Calculated properties

| compound | symmetry | system | functional | Néel temperature by the fit to orders in HSE06 [K] |
|---|---|---|---|---|
| RuBiO4 | C2/c, #15 | transition: Néel | HSE06 fit to orders, Monte Carlo | 249 |